{"formula": "TiNbGa", "sg": "P63/mmc", "xc": "DFT (r2SCAN)", "first-neighbor distance r(Ti–Ga) [Å]": 2.64, "Nb–Nb nearest-neighbor distance [Å]": 2.70}
{"formula": "ordered SnTa0.5Nb0.5Se2", "sg": "P-6m2", "xc": "DFT (r2SCAN)", "first-neighbor distance r(Nb–Se) [Å]": 2.59, "first-neighbor distance r(Ta–Se) [Å]": 2.59, "first-neighbor distance r(Sn–Se) [Å]": 2.91}
{"formula": "Ca3CoRhO6", "sg": "C2/c", "xc": "r2SCAN+U", "first-neighbor distance r(Rh–O) [Å]": 1.97, "first-neighbor distance r(Co–O) [Å]": 2.09, "first-neighbor distance r(Ca–O) [Å]": 2.31}
{"formula": "ordered Sr3.5Ca0.5IrO6", "sg": "R32", "xc": "DFT (r2SCAN)", "first-neighbor distance r(Ir–O) [Å]": 2.05, "first-neighbor distance r(Ca–O) [Å]": 2.35, "first-neighbor distance r(Sr–O) [Å]": 2.44}
{"formula": "LaYRh2Ga2", "sg": "P-3m1", "xc": "DFT (r2SCAN)", "first-neighbor distance r(Rh–Ga) [Å]": 2.51, "first-neighbor distance r(Y–Rh) [Å]": 3.04, "first-neighbor distance r(La–Ga) [Å]": 3.28}
{"formula": "Li6Yb(BO3)3", "sg": "P21/c", "xc": "DFT (r2SCAN)", "first-neighbor distance r(B–O) [Å]": 1.35, "first-neighbor distance r(Li–O) [Å]": 1.83, "first-neighbor distance r(Yb–O) [Å]": 2.27}
{"formula": "Ba2Ca3Pd2", "sg": "C2/m", "xc": "DFT (r2SCAN)", "first-neighbor distance r(Ca–Pd) [Å]": 2.95, "first-neighbor distance r(Ba–Pd) [Å]": 3.23}
{"formula": "Tb4GaSbS9", "sg": "Aea2", "xc": "DFT (r2SCAN)", "first-neighbor distance r(Ga–S) [Å]": 2.27, "first-neighbor distance r(Sb–S) [Å]": 2.45, "first-neighbor distance r(Tb–S) [Å]": 2.69}